Calculated properties

Formula	Space group	Case	Functional	Remark	Result
Ba₅In₅Sn	P-6m2	-	r2SCAN	-	energy above hull 38 meV/atom; cohesive energy 2.95 eV/atom; states at Fermi level 0.33 per eV per atom; unenhanced Sommerfeld coefficient 8.7 mJ/(mol K²); density 5.72 g/cm³; formation energy with spin-orbit coupling -0.639 eV/atom
Au₂Sc₂SnS₄	Cm	-	PET-MAD, harmonic, at constant volume, on a structure that the potential relaxed and DFT didn't	-	harmonic heat capacity at 298 K by a learned potential 209.7 J/(mol K)
CdSn2F6·6H2O	P-1	-	r²SCAN+rVV10	-	isochoric heat capacity (50 K) 111 J/(mol K); isochoric heat capacity (100 K) 205 J/(mol K); isochoric heat capacity (200 K) 324 J/(mol K); isochoric heat capacity (298 K) 394 J/(mol K); isochoric heat capacity (600 K) 497 J/(mol K); isochoric heat capacity (1000 K) 556 J/(mol K)
FeNi9Cu2	P4/mmm	-	r2SCAN	-	energy above hull 36 meV/atom; cohesive energy 4.54 eV/atom; states at Fermi level 0.70 per eV per atom; unenhanced Sommerfeld coefficient 19.9 mJ/(mol K²); density 9.16 g/cm³
glassy Ga₂₃Sb₃₀Te₄₇	-	-	r²SCAN+rVV10	a learned potential made the glass	vibrational entropy at 300 K 5.56 k_B per atom; zero-point energy 20.2 meV/atom
LaCuAl₄Ge₂	R-3m	-	r2SCAN	-	energy above hull 0.0 meV/atom; cohesive energy 4.19 eV/atom; states at Fermi level 0.18 per eV per atom; unenhanced Sommerfeld coefficient 3.44 mJ/(mol K²); density 4.78 g/cm³
CaLaAgF₆	P3	temperature: 300	self-consistent phonons (a learned potential corrected by r²SCAN, on DFT's structure as the potential relaxed it when warm)	-	vibrational free energy at 300 K by SCPH in a potential corrected to r2SCAN -1.9 meV per atom; vibrational entropy at 300 K by SCPH in a potential corrected to r2SCAN 253.8 J/(mol K); anharmonicity σ, without zero-point motion, at 300 K by SCPH in a potential corrected to r2SCAN 0.32
YNiAl₃	Pnma	-	r2SCAN	-	energy above hull 0.0 meV/atom; cohesive energy 4.54 eV/atom; states at Fermi level 0.37 per eV per atom; unenhanced Sommerfeld coefficient 4.35 mJ/(mol K²); density 4.38 g/cm³